Computed values

Within PBEsol, MgCa2SbAs [Cmc21] is found to have a calculated band gap of 0.42 eV.